According to r²SCAN, RbTlI3Br in I4mm has a magnetic moment of 0.00 μB/formula unit.